Simulation summary

Crystal	Space group	Method	Total magnetization per formula unit [Bohr magnetons]
Mg2Ni3As	P63/mmc	r2SCAN meta-GGA	0.00